DFT results

When N3 P1 Zr1 (space group Amm2) is calculated with r2SCAN, the unit-cell volume (Z = 2) is 145.2 Å³.
When Al4 Bi1 Sb3 (space group P-43m) is calculated with r2SCAN+rVV10, the unit cell volume is 238.5 Å³, the number of atoms in the cell is 8 and the volume per atom is 29.81 Å³.
We ran SevenNet-0 (machine-learned potential) on As1 Hf1 Ni5 (space group P4/mmm) and found that its unit-cell volume (Z = 1) is 92.09 Å³ and its volume per atom is 13.16 Å³.
When CsNaSe (space group F-43m) is calculated with r2SCAN+D3(BJ), the unit-cell volume (12 atoms) is 475.2 Å³.
We ran PBE+D3(BJ) on Cd2 S2 Se1 Zn1 (space group P3m1) and found that its unit-cell volume is 144.6 Å³ and its number of atoms in the cell is 6.
We ran HSE06 on YZn2Ga2 (space group Fmmm) and found that its unit cell volume (20 atoms) is 366.1 Å³.
When Al4 Cu1 Ir2 (space group R-3m) is calculated with MACE-MPA-0 (machine-learned potential), the volume of the conventional unit cell (hexagonal axes) is 312.5 Å³, the number of formula units Z is 3 and the volume per atom is 14.88 Å³.
We ran r2SCAN on Co1 Hf2 Pd1 (space group C2/m) and found that its volume of the conventional unit cell is 272.6 Å³ and its number of atoms in the cell is 16.
When SrO (space group P42/mnm) is calculated with r2SCAN, the unit-cell volume (Z = 4) is 180.6 Å³.
We ran r2SCAN on Cr1 Na1 O4 Ti1 (space group Pmma) and found that its conventional cell volume (Z = 2) is 166.9 Å³ and its volume per atom is 11.92 Å³.
When CaI2 (calcium iodide) (space group P-3m1) is calculated with HSE06+D3, the unit cell volume (3 atoms) is 114.3 Å³.
We ran PBEsol on In1 Mg2 Sr1 (space group P4/mmm) and found that its cell volume is 113.4 Å³ and its number of formula units Z is 1.
When Ag1 Co1 Mo1 Si1 V1 Zn1 (space group P1) is calculated with r2SCAN, the unit cell volume is 82.74 Å³, the number of formula units Z is 1 and the volume per atom is 13.79 Å³.
When Cu2ZnPbS4 (space group I-4) is calculated with PBE, the unit cell volume is 341.0 Å³ and the number of formula units Z is 2.
We ran SevenNet-l3i5 (machine-learned potential) on Ga1 Nb8 (space group Fmmm) and found that its conventional cell volume (Z = 4) is 652.9 Å³ and its volume per atom is 18.14 Å³.
When beta-tungsten disilicide is calculated with r2SCAN+rVV10, the volume of the conventional unit cell (9 atoms) is 119.5 Å³.